Pt9VHf2 (P4/mmm, tetragonal) by r²SCAN → ΔE_hull 12 meV atom⁻¹, cohesive energy (E_coh) 6.64 eV/atom, N(EF) 0.36 per eV per atom, bare Sommerfeld coefficient 10.3 mJ/(mol K²), crystallographic density Dx 19.07 g/cm³, formation enthalpy with spin-orbit coupling -0.906 eV/atom
HoMnSi (Pnma) by r²SCAN → ΔE_hull 0.0 meV atom⁻¹, N(EF) 0.75 per eV per atom, bare Sommerfeld coefficient 5.31 mJ/(mol K²), crystallographic density Dx 7.33 g/cm³, net non-4f magnetic moment 0.00 μB per formula unit
AgPt4Eu (F-43m, cubic) by r²SCAN → ΔE_hull 0.0 meV atom⁻¹, cohesive energy (E_coh) 5.27 eV/atom, N(EF) 0.94 per eV per atom, bare Sommerfeld coefficient 13.26 mJ/(mol K²), crystallographic density Dx 15.83 g/cm³, formation enthalpy with spin-orbit coupling -0.626 eV/atom
SnIn5Ca2 (Pbam, orthorhombic) by r²SCAN → ΔE_hull 35 meV atom⁻¹, cohesive energy (E_coh) 2.84 eV/atom, N(EF) 0.45 per eV per atom, bare Sommerfeld coefficient 8.48 mJ/(mol K²), crystallographic density Dx 6.20 g/cm³, formation enthalpy with spin-orbit coupling -0.413 eV/atom
AlCr5Nb6 (Immm, orthorhombic) by r²SCAN → ΔE_hull 190 meV atom⁻¹, cohesive energy (E_coh) 4.87 eV/atom, N(EF) 0.78 per eV per atom, bare Sommerfeld coefficient 22.1 mJ/(mol K²), crystallographic density Dx 7.73 g/cm³
Zr3Pt2AuZn3 (P-62m) by r²SCAN → ΔE_hull 0.0 meV atom⁻¹, cohesive energy (E_coh) 4.83 eV/atom, N(EF) 0.58 per eV per atom, bare Sommerfeld coefficient 12.24 mJ/(mol K²), crystallographic density Dx 11.08 g/cm³, formation enthalpy with spin-orbit coupling -0.814 eV/atom
Sc3Y5 (Cmmm, orthorhombic) by r²SCAN → ΔE_hull 86 meV atom⁻¹, cohesive energy (E_coh) 4.00 eV/atom, N(EF) 1.31 per eV per atom, bare Sommerfeld coefficient 24.64 mJ/(mol K²), crystallographic density Dx 3.92 g/cm³
CuNi2Nb (Pmmn, orthorhombic) by r²SCAN → ΔE_hull 25 meV atom⁻¹, cohesive energy (E_coh) 5.08 eV/atom, N(EF) 0.59 per eV per atom, bare Sommerfeld coefficient 5.52 mJ/(mol K²), crystallographic density Dx 9.18 g/cm³
CuRhNiTa (I-4m2, tetragonal) by r²SCAN → ΔE_hull 4 meV atom⁻¹, cohesive energy (E_coh) 5.85 eV/atom, N(EF) 0.44 per eV per atom, bare Sommerfeld coefficient 4.16 mJ/(mol K²), crystallographic density Dx 12.72 g/cm³, formation enthalpy with spin-orbit coupling -0.365 eV/atom
Zn9Ni2Sc3 (Immm, orthorhombic) by r²SCAN → ΔE_hull 34 meV atom⁻¹, cohesive energy (E_coh) 2.81 eV/atom, N(EF) 0.64 per eV per atom, bare Sommerfeld coefficient 21.3 mJ/(mol K²), crystallographic density Dx 6.53 g/cm³
ordered Hf0.5Zr0.5NbGe (I4mm, tetragonal) by r²SCAN → ΔE_hull 5 meV atom⁻¹, cohesive energy (E_coh) 6.18 eV/atom, N(EF) 0.45 per eV per atom, bare Sommerfeld coefficient 3.18 mJ/(mol K²), crystallographic density Dx 9.02 g/cm³, formation enthalpy with spin-orbit coupling -0.732 eV/atom
MoNbTe4 (C2/m, monoclinic) by r²SCAN+rVV10 → ΔE_hull 96 meV atom⁻¹, cohesive energy (E_coh) 4.13 eV/atom, N(EF) 0.40 per eV per atom, bare Sommerfeld coefficient 5.64 mJ/(mol K²), crystallographic density Dx 7.17 g/cm³, formation enthalpy with spin-orbit coupling -0.325 eV/atom
Zn6Pt2Rh (C2/m, monoclinic) by r²SCAN → ΔE_hull 49 meV atom⁻¹, cohesive energy (E_coh) 3.29 eV/atom, N(EF) 0.23 per eV per atom, bare Sommerfeld coefficient 4.86 mJ/(mol K²), crystallographic density Dx 11.7 g/cm³, formation enthalpy with spin-orbit coupling -0.425 eV/atom
SrAuSi (P-6m2) by r²SCAN → ΔE_hull 20 meV atom⁻¹, cohesive energy (E_coh) 4.00 eV/atom, N(EF) 0.50 per eV per atom, bare Sommerfeld coefficient 3.54 mJ/(mol K²), crystallographic density Dx 7.06 g/cm³, formation enthalpy with spin-orbit coupling -0.730 eV/atom
Ba2NiPt (R3m) by r²SCAN+rVV10 → ΔE_hull 88 meV atom⁻¹, cohesive energy (E_coh) 4.28 eV/atom, N(EF) 0.47 per eV per atom, bare Sommerfeld coefficient 4.40 mJ/(mol K²), crystallographic density Dx 6.39 g/cm³, formation enthalpy with spin-orbit coupling -0.397 eV/atom
Ga2RhSc8 (C2/m, monoclinic) by r²SCAN → ΔE_hull 68 meV atom⁻¹, cohesive energy (E_coh) 4.39 eV/atom, N(EF) 0.51 per eV per atom, bare Sommerfeld coefficient 13.3 mJ/(mol K²), crystallographic density Dx 4.31 g/cm³
Fe4Pd15Ag (P4/mmm) by r²SCAN → ΔE_hull 15 meV atom⁻¹, cohesive energy (E_coh) 4.29 eV/atom, N(EF) 0.61 per eV per atom, bare Sommerfeld coefficient 28.6 mJ/(mol K²), crystallographic density Dx 10.96 g/cm³
Ag2GaAl2 (R-3m) by r²SCAN → ΔE_hull 42 meV atom⁻¹, cohesive energy (E_coh) 3.15 eV/atom, N(EF) 0.25 per eV per atom, bare Sommerfeld coefficient 2.95 mJ/(mol K²), crystallographic density Dx 6.78 g/cm³
Al3RhSc3Si2 (P-62m, hexagonal) by r²SCAN → ΔE_hull 0.0 meV atom⁻¹, cohesive energy (E_coh) 5.08 eV/atom, N(EF) 0.31 per eV per atom, bare Sommerfeld coefficient 6.48 mJ/(mol K²), crystallographic density Dx 4.08 g/cm³
AuPd3Sc4 (R-3m, rhombohedral) by r²SCAN → ΔE_hull 5 meV atom⁻¹, cohesive energy (E_coh) 4.87 eV/atom, N(EF) 0.62 per eV per atom, bare Sommerfeld coefficient 11.60 mJ/(mol K²), crystallographic density Dx 7.91 g/cm³, formation enthalpy with spin-orbit coupling -0.897 eV/atom
InHgPuSb (Pmmm, orthorhombic) by r²SCAN+rVV10 → ΔE_hull 0.0 meV atom⁻¹, cohesive energy (E_coh) 2.99 eV/atom, N(EF) 0.68 per eV per atom, bare Sommerfeld coefficient 6.36 mJ/(mol K²), crystallographic density Dx 11.39 g/cm³, formation enthalpy with spin-orbit coupling -0.505 eV/atom
Os2TbSi2 (I4/mmm, tetragonal) by r²SCAN (remark: 4f levels left out) → ΔE_hull 0.0 meV atom⁻¹, N(EF) 0.50 per eV per atom, bare Sommerfeld coefficient 5.90 mJ/(mol K²), crystallographic density Dx 11.84 g/cm³, formation enthalpy with spin-orbit coupling -0.796 eV/atom
Ba2Pd3In6 (P-62m) by r²SCAN → ΔE_hull 63 meV atom⁻¹, cohesive energy (E_coh) 3.38 eV/atom, N(EF) 0.45 per eV per atom, bare Sommerfeld coefficient 11.6 mJ/(mol K²), crystallographic density Dx 7.39 g/cm³
BaSrAg (Pbca) by r²SCAN → ΔE_hull 30 meV atom⁻¹, cohesive energy (E_coh) 2.40 eV/atom, N(EF) 0.84 per eV per atom, bare Sommerfeld coefficient 5.94 mJ/(mol K²), crystallographic density Dx 4.30 g/cm³
Nb4V3Rh (P4/mmm) by r²SCAN → ΔE_hull 58 meV atom⁻¹, cohesive energy (E_coh) 5.79 eV/atom, N(EF) 0.88 per eV per atom, bare Sommerfeld coefficient 16.64 mJ/(mol K²), crystallographic density Dx 8.30 g/cm³
Hf3Al3N (Fd-3m) by r²SCAN → ΔE_hull 37 meV atom⁻¹, cohesive energy (E_coh) 5.82 eV/atom, N(EF) 0.41 per eV per atom, bare Sommerfeld coefficient 6.72 mJ/(mol K²), crystallographic density Dx 9.41 g/cm³, formation enthalpy with spin-orbit coupling -0.875 eV/atom
Pt3PdV2 (Pmm2, orthorhombic) by r²SCAN → ΔE_hull 5 meV atom⁻¹, cohesive energy (E_coh) 5.63 eV/atom, N(EF) 0.53 per eV per atom, bare Sommerfeld coefficient 7.56 mJ/(mol K²), crystallographic density Dx 15.15 g/cm³, formation enthalpy with spin-orbit coupling -0.538 eV/atom
Sc2GeSe (Pmmn) by r²SCAN → ΔE_hull 8 meV atom⁻¹, cohesive energy (E_coh) 5.03 eV/atom, N(EF) 0.15 per eV per atom, bare Sommerfeld coefficient 1.36 mJ/(mol K²), crystallographic density Dx 4.80 g/cm³
InTaTiC (P-3m1, trigonal) by r²SCAN → ΔE_hull 24 meV atom⁻¹, cohesive energy (E_coh) 6.31 eV/atom, N(EF) 0.31 per eV per atom, bare Sommerfeld coefficient 2.88 mJ/(mol K²), crystallographic density Dx 9.68 g/cm³, formation enthalpy with spin-orbit coupling -0.648 eV/atom
CoV3Zr2 (R-3m, rhombohedral) by r²SCAN → ΔE_hull 12 meV atom⁻¹, cohesive energy (E_coh) 5.12 eV/atom, N(EF) 0.60 per eV per atom, bare Sommerfeld coefficient 8.52 mJ/(mol K²), crystallographic density Dx 6.91 g/cm³
TaZr3Hf3N8 (R-3m, rhombohedral) by r²SCAN → ΔE_hull 35 meV atom⁻¹, cohesive energy (E_coh) 7.30 eV/atom, N(EF) 0.24 per eV per atom, bare Sommerfeld coefficient 8.5 mJ/(mol K²), crystallographic density Dx 9.95 g/cm³, formation enthalpy with spin-orbit coupling -1.798 eV/atom
InZnNiTi (F-43m, cubic) by r²SCAN → ΔE_hull 100 meV atom⁻¹, cohesive energy (E_coh) 3.53 eV/atom, N(EF) 0.49 per eV per atom, bare Sommerfeld coefficient 4.60 mJ/(mol K²), crystallographic density Dx 7.93 g/cm³